## MgZn2Se3 (space group Pmn21, No. 31)
PET-MAD-S 1.6 (machine-learned potential) results
remark: without LO-TO splitting
top zone-centre optical mode: 316 1/cm

## Ca3Ir2Zn (space group R-3c, No. 167)
r2SCAN meta-GGA results
E_f: -0.4 eV per atom